First-principles data

Q: What does r2SCAN+SOC give for mobile electrons in Ca<sub>3</sub>GeO [Pnma] (remark: The undoped crystal's own electrons and holes change the coefficient by 10 μV/K or more up to 10¹⁸ per cm³ at 600 K and up to 10¹⁹ at 900 K, and the second set's often at heavier doping and lower temperature too. Those values hang on the gap, and on giving electrons and holes the same relaxation time. r2SCAN usually makes a gap too narrow. HSE06 gives these bands a gap of 0.65 eV)?
A: The highest power factor normalised by the relaxation time at 600 K is 13 ×10¹⁰ W/(m K² s) and the highest power factor normalised by the relaxation time at 900 K is 22 ×10¹⁰ W/(m K² s).

Q: What does r2SCAN give for Mn<sub>2</sub>Sr<sub>2</sub>P<sub>2</sub>N [C2/m] (remark: metallic, and in good metals electrons carry most of the heat)?
A: The ratio of bulk modulus to shear modulus is 1.45, the v<sub>l</sub> is 5.22 km s⁻¹, the shear sound velocity is 3.13 km s⁻¹, the mean sound velocity v<sub>m</sub> is 3.46 km s⁻¹, the Debye temperature θ<sub>D</sub> is 385 K and the minimal lattice thermal conductivity (k<sub>min</sub>) is 0.89 W/(m K).

Q: What does HSE06 give for a (001)-cut slab of NiYMg<sub>2</sub> (approximately 12 Å thick, indexed in the unit cell of the ordered structure)?
A: The theoretical energy gap is 0.00 eV.

Task: estimate the r2SCAN result for Ga<sub>2</sub>Hf [I4<sub>1</sub>/amd].
Answer: theoretical energy gap 0.00 eV

Task: estimate the r2SCAN+SOC result for ZnErAsO [P4/nmm].
Answer: intrinsic σ/τ at 900 K 0.0023 ×10¹⁸ per Ω m s

Task: estimate the r2SCAN result for NaYS<sub>2</sub>O<sub>8</sub> [P2<sub>1</sub>/m].
Answer: Na RMS displacement per axis at 0 K 0.073 Å, Y RMS displacement per axis at 0 K 0.038 Å, S RMS displacement per axis at 0 K 0.042 Å and O RMS displacement per axis at 0 K 0.063 Å

Q: What does r2SCAN+SOC give for PdLaSb [P6<sub>3</sub>/mmc] (remark: The undoped crystal's own electrons and holes change the coefficient by 10 μV/K or more up to 10²⁰ per cm³ at 300 K, up to 10²⁰ at 600 K and up to 10²⁰ at 900 K, and the second set's often at heavier doping and lower temperature too. Those values, of which some even have their sign reversed, hang on the overlap, and on giving electrons and holes the same relaxation time)?
A: The intrinsic σ/τ at 300 K is 24 ×10¹⁸ per Ω m s, the intrinsic σ/τ at 600 K is 33 ×10¹⁸ per Ω m s and the intrinsic σ/τ at 900 K is 42 ×10¹⁸ per Ω m s.

Q: What does r2SCANh give for Hg<sub>2</sub>SiSe<sub>2</sub>S<sub>2</sub> [P1] (remark: doubtful: it includes the strain energy of another functional's geometry)?
A: The alloy formation enthalpy from the I-4 parent compounds Hg<sub>2</sub>SiS<sub>4</sub> and Hg<sub>2</sub>SiSe<sub>4</sub> is 1.411 meV/atom.

Q: What does r2SCAN give for ZrPd6Zn5 [Cmmm]?
A: The width of the energy range where the principal components of Re ε differ in sign is 0.00 eV and the average interband dielectric loss factor ε″ over the 800–2500 nm band is 30.

Task: estimate the r2SCAN with HSE06 band edges result for a Mo atom occupying a Nb lattice site in Nb<sub>3</sub>KO<sub>8</sub> [Cmcm] (Wyckoff site 8f, x = 0, y = 0.37, z = 0.06).
Answer: donor level (+/0) above E<sub>v</sub> 3.13 eV, donor level (+/0) below E<sub>c</sub> 1.00 eV and acceptor level (0/-) above E<sub>v</sub> 3.94 eV

Q: What does r2SCAN+rVV10 give for MoO<sub>2</sub>Cl<sub>2</sub> [Pmm2]?
A: The energy above the ground-state hull is 40 meV/atom, the crystal binding energy relative to isolated atoms is 4.48 eV/atom and the crystallographic density D<sub>x</sub> is 2.78 g/cc.
Measurements on MoO2Cl2 (phase not stated) find a density of 3.31 g/cm³ (290 K).

Task: estimate the r2SCAN result for AlBiS [Cmc21] (-2% biaxial strain in the (001) plane).
Answer: volume per atom 26.8 Å3/atom

Q: What does HSE06 give for a neutral O vacancy (next to 3 Mg and 1 Sn) in Mg2Sn2GeO8 [C2/m] (26-atom cell)?
A: The theoretical max. energy gap near E<sub>F</sub> is 2.842 eV and the theoretical E<sub>LUMO</sub> − E<sub>HOMO</sub> is 2.842 eV.

Q: What does PBEsol give for Pb substituting for Ag in Ag [Fm-3m] (1 in 27) (remark: doubtful)?
A: The substitutional energy is 0.37 eV.

Q: What does r2SCAN with HSE06 band edges give for a Tb atom occupying a Mg lattice site in BeMgO<sub>2</sub> [Pna2<sub>1</sub>] (remark: further charges may be stable)?
A: The number of unpaired spins in the +1 charge state (4f electrons not counted) is 0.00 and the number of unpaired spins in the 0 charge state (4f electrons not counted) is 1.

Task: estimate the r2SCAN shifted to the HSE06 gap result for Zn<sub>2</sub>GeSiN<sub>4</sub> [P2<sub>1</sub>].
Answer: n(0) 2.17, high-frequency dielectric constant 4.69, 589 nm refractive index 2.21, optical birefringence (λ → ∞) 0.016, birefringence at a wavelength of 589 nm 0.018 and Abbe number 34

Q: What does HSEsol give for BeCd<sub>3</sub>Te<sub>4</sub> [I-42m] (remark: without LO-TO splitting)?
A: The highest phonon wavenumber at q = 0 (without LO–TO splitting) is 436 cm^-1.

Task: estimate the r2SCAN result for Ti<sub>2</sub>MgO<sub>5</sub> [Cmc2<sub>1</sub>].
Answer: stiffness coefficient c<sub>11</sub> 322 GPa, stiffness coefficient c<sub>12</sub> 142 GPa, stiffness coefficient c<sub>13</sub> 134 GPa, stiffness coefficient c<sub>22</sub> 267 GPa, stiffness coefficient c<sub>23</sub> 84.1 GPa and stiffness coefficient c<sub>33</sub> 301 GPa

Q: What does r2SCAN give for Na2Sr7Al6F34 [C2/m]?
A: The effective mass m<sub>n</sub>* for electrons 10° away from the c axis is 0.53 m0, the electron effective mass along the b axis is 0.55 m0 and the m<sub>n</sub>* at 10° to the bc-plane normal is 0.56 m0.

Q: What does r2SCAN+rVV10 give for SnTlAsTe<sub>3</sub> [P2<sub>1</sub>/m]?
A: The intraband plasma frequency is 1.05 eV, the RMS Fermi velocity is 3.37 ×10⁵ m/s, the interconnect figure of merit ρλ is 158 ×10⁻¹⁶ Ω m², the minimum plasma energy ħω_p is 0.79 eV, the ω<sub>p</sub>,max is 1.16 eV and the figure of merit ρλ along the optimal transport axis is 124 ×10⁻¹⁶ Ω m².

Q: What does r2SCAN give for NaBa3NbO6 [R-3c]?
A: The ratio of bulk modulus to shear modulus is 2.14, the v<sub>l</sub> is 5.14 km s⁻¹, the shear sound velocity is 2.76 km s⁻¹, the mean sound velocity v<sub>m</sub> is 3.08 km s⁻¹, the Debye temperature θ<sub>D</sub> is 359 K and the minimal lattice thermal conductivity (k<sub>min</sub>) is 0.91 W/(m K).

Q: What does r2SCAN give for a (20-1)-oriented surface of SnGa<sub>4</sub>O<sub>8</sub> [C2/m]?
A: The E<sub>surf</sub> is 0.83 J m⁻².

Task: estimate the r2SCAN+rVV10 with HSE06 band edges result for Zr<sub>2</sub>Se (100) [Pnnm]/CaIn<sub>2</sub>P<sub>2</sub> (0001) [P6<sub>3</sub>/mmc] (remark: this method failed a lab check: a barrier's change between two metals on one substrate).
Answer: Schottky barrier height for electrons 1.03 eV and Schottky barrier height for holes 0.113 eV

Q: What does HSE06 give for CaGe<sub>3</sub>Cl<sub>8</sub> [Cm]?
A: The theoretical energy gap is 2.99 eV.

Q: What does r2SCAN+rVV10 and r2SCAN give for AlAgP<sub>2</sub>S<sub>6</sub> [C2]?
A: The most intense Raman peak is 377 cm^-1, the area fraction of the most intense Raman line in per cent is 50, the scattering efficiency of the strongest Raman-active phonon is 3200 ×10⁻⁹ per cm per sr, the Raman scattering efficiency integrated over the whole spectrum is 6500 ×10⁻⁹ per cm per sr and the isotropic average of the electronic dielectric tensor is 6.07.

Q: What does HSE06+SOC give for electrons in Pb2Sb2O7 [Ima2]?
A: The highest power factor normalised by the relaxation time at 300 K is 6.6 ×10¹⁰ W/(m K² s), the highest power factor normalised by the relaxation time at 600 K is 18 ×10¹⁰ W/(m K² s) and the highest power factor normalised by the relaxation time at 900 K is 28 ×10¹⁰ W/(m K² s).

Q: What does LDA give for TiHf<sub>2</sub>Se<sub>3</sub>S<sub>3</sub> [P1] (pressure: 4.5 GPa)?
A: The volume per atom is 19.4 Å3/atom.

Task: estimate the BEEF-vdW result for Zr<sub>4</sub>S<sub>3</sub>SeTe<sub>4</sub> [P3m1].
Answer: DOS within ~0.4 eV of E<sub>F</sub> 0.344 states/eV per atom

Q: What does r2SCAN give for a (10-14)-oriented surface of InAgSe<sub>2</sub> [R-3m] (InAgSe2-terminated, with InAgSe2 beneath)?
A: The E<sub>surf</sub> is 0.24 J m⁻².

Q: What does r2SCAN give for Ba<sub>2</sub>MgB<sub>2</sub>O<sub>6</sub> [R-3m]?
A: The linear strain along a (%) per 1% increase in volume is 0.17 and the per cent change in c-axis length for a unit-cell volume change of 1 per cent is 0.67.

Q: What does r2SCAN give for EuAcPd4 [F-43m]?
A: The Re(ε) at 633 nm is -1.5 and the optical dielectric constant (imaginary part, 633 nm) is 24.

Task: estimate the r2SCAN result for Mn<sub>8</sub>VHf<sub>3</sub> [P3m1].
Answer: elastic shear modulus 91.7 GPa, Young's modulus (Y) 204 GPa, Poisson's ratio (μ) 0.11, crystallographic density D<sub>x</sub> 9.20 g/cc, bulk modulus −V(∂P/∂V) 88.0 GPa and Ranganathan–Ostoja-Starzewski anisotropy index 0.03